Simulation summary

Experiment gives Cu6GeWS8 (catamarcaite, hexagonal, P63mc) a density of 4.892 g/cm³ (calculated from X-ray cell). r²SCAN predicts that Cu6GeWS8 (F-43m, no. 216) has a ρ of 4.91 g/cc, an energy relative to competing phases of 5 meV per atom and an E_coh of 4.16 eV/atom.
r²SCAN predicts that LuOs2Al10 (Cmcm) has a ρ of 6.59 g/cc, an energy relative to competing phases of -20 meV per atom, an E_coh of 4.83 eV/atom and a DOS(E_F) of 0.26 per eV per atom.
r²SCAN predicts that Ca2ScMn6Si6 (I4/mmm) has a ρ of 4.11 g/cc.
r²SCAN+rVV10 predicts that glassy indium tungsten aluminum oxide (W/(In+W+Al) = 0.1, Al/(In+W+Al) = 0.05) (remark: a learned potential made the glass) has a mass density of 6.792 g/cc, an E-modulus of 96.837 GPa, a mean coordination of the cations of 5.533, a bond length (mean) of 2.113 Å and a per-atom formation energy of -1.909 eV/atom.
r²SCAN+rVV10 gives potassium hypophosphite (C2/c, no. 15) a ρ of 2.14 g/cc, an energy relative to competing phases of 38 meV per atom and an E_coh of 3.94 eV/atom.
r²SCAN predicts that Cu2In4SbPTe4 (C222, no. 21) has a ρ of 5.708 g/cc, an average distance from each atom to its closest neighbor of 2.605 Å, a lattice parameter a of 6.247 Å, a b of 18.64 Å, a c of 6.243 Å and a mean P-site bond distance (CN = 4) of 2.587 Å.
r²SCAN+U predicts that Fe2OsO6 (Pbcn, no. 60) has a ρ of 7.05 g/cc, an energy relative to competing phases of 10 meV per atom and a DOS(E_F) of 0.19 per eV per atom.
r²SCAN gives YAlP2 (P3m1, no. 156) a ρ of 2.884 g/cc, an average distance from each atom to its closest neighbor of 2.455 Å, a lattice parameter a of 4.125 Å, a c of 6.950 Å and a first-shell ⟨d⟩ at the P site of 2.450 Å.
r²SCAN predicts that La2Pd3CuAs4 (P-4m2, no. 115) has a ρ of 8.19 g/cc.
PBEsol gives K2BaCdBiSb (I2_12_12_1, no. 24) a ρ of 4.685 g/cc, an average distance from each atom to its closest neighbor of 3.337 Å, a lattice parameter a of 7.381 Å, a b of 7.389 Å, a c of 17.12 Å and a mean Ba-site bond distance (CN = 12) of 3.652 Å.
r²SCAN+U predicts that copper monofluorophosphate (P-1, no. 2) has a ρ of 3.36 g/cc and an energy relative to competing phases of -15 meV per atom.
r²SCAN gives SrTe2O6 (P312, no. 149) a ρ of 5.25 g/cc.
a learned potential gives glassy Ge–Te–Se (23 at.% Ge, 42.4 at.% Te and 34.6 at.% Se) a mass density of 4.752 g/cc, an atomic density of 29.169 atoms/nm³ and a ⟨CN⟩ of 2.524.
r²SCAN+rVV10 gives glassy aluminum silicon strontium oxide (Si/(Al+Si+Sr) = 0.33, Sr/(Al+Si+Sr) = 0.25) (remark: a learned potential made the glass) a mass density of 3.159 g/cc, an E-modulus of 77.387 GPa, a mean coordination of the cations of 4.753, a bond length (mean) of 2.033 Å and a per-atom formation energy of -3.198 eV/atom.
vdW-DF-cx predicts that Ni12GaTe20Cl3 (P-3m1, no. 164) has a ρ of 6.73 g/cc, an energy relative to competing phases of 27 meV per atom and a DOS(E_F) of 0.51 per eV per atom.
rVV10 gives SnMo3SSe7 (P3m1) a ρ of 6.186 g/cc, an average distance from each atom to its closest neighbor of 2.623 Å, a lattice parameter a of 3.400 Å, a c of 26.58 Å and a mean Sn-site bond distance (CN = 6) of 2.823 Å.
r²SCAN predicts that PdCd (Pm-3m) has a ρ of 10.72 g/cc, an energy relative to competing phases of 8 meV per atom, an E_coh of 3.04 eV/atom and a DOS(E_F) of 0.36 per eV per atom.
r²SCAN+rVV10 gives glassy tantalum barium germanium oxide (Ba/(Ta+Ba+Ge) = 0.13, Ge/(Ta+Ba+Ge) = 0.12) (remark: a learned potential made the glass) a mass density of 7.027 g/cc, an E-modulus of 76.045 GPa, a mean coordination of the cations of 5.871, a bond length (mean) of 2.107 Å and a per-atom formation energy of -2.945 eV/atom.
r²SCAN+rVV10 gives glassy BaTiO (atomic ratio Ba:Ti:O = 20:20:60) (remark: a learned potential made the glass) a mass density of 4.64 g/cc.
r²SCAN predicts that In30SnMoO32 (P4mm, no. 99) has a ρ of 5.93 g/cc, an energy relative to competing phases of 40 meV per atom, an E_coh of 4.19 eV/atom and a DOS(E_F) of 0.03 per eV per atom.
r²SCAN gives melt-quenched amorphous Co–Nb (86 at.% Co and 14 at.% Nb) (remark: a learned potential made the glass) a mass density of 8.915 g/cc, a CN_avg of 12.5, a bond length (mean) of 2.571 Å and a per-atom formation energy of 0.0854 eV/atom.
r²SCAN+rVV10 gives Sn2GeSe3 (P3m1, no. 156) a ρ of 5.91 g/cc.
r²SCAN gives YNi5As2 (Immm) a ρ of 7.97 g/cc.
r²SCAN predicts that AlB12C6N10 (Amm2, no. 38) has a ρ of 2.12 g/cc, an energy relative to competing phases of 98 meV per atom and an E_coh of 6.80 eV/atom.
r²SCAN+rVV10 predicts that glassy aluminum zirconium oxide (Zr/(Al+Zr) = 0.41) (remark: a learned potential made the glass) has a mass density of 4.31 g/cc.
r²SCAN+D3(BJ) predicts that CaMn2O8 (P-3m1, no. 164) has a ρ of 2.944 g/cc, an average distance from each atom to its closest neighbor of 1.655 Å, a lattice parameter a of 6.021 Å and a mean Ca-site bond distance (CN = 6) of 2.327 Å.
r²SCAN+rVV10 predicts that glassy hafnium niobium oxide (Nb/(Hf+Nb) = 0.38) (remark: a learned potential made the glass) has a mass density of 7.28 g/cc.
Measurements on BaMoO3 (cubic perovskite, Pm-3m) find a density of 7.08 g/cm³ (theoretical density). r²SCAN+U predicts that BaMoO3 (Cm, no. 8) has a ρ of 6.41 g/cc.
r²SCAN gives BaBiSnF7 (P2_1, no. 4) a ρ of 5.98 g/cc, an energy relative to competing phases of 11 meV per atom and an E_coh of 4.41 eV/atom.
r²SCAN predicts that SrHg5P4 (P-3m1, no. 164) has a ρ of 8.546 g/cc, an average distance from each atom to its closest neighbor of 2.693 Å, a lattice parameter a of 4.298 Å, a c of 14.75 Å and a first-shell ⟨d⟩ at the Hg site of 2.788 Å.
r²SCAN predicts that RuNb3(PO4)6 (R3) has a ρ of 3.31 g/cc.
r²SCAN+U gives SrLaCoO4 (Cmcm, no. 63) a ρ of 6.53 g/cc.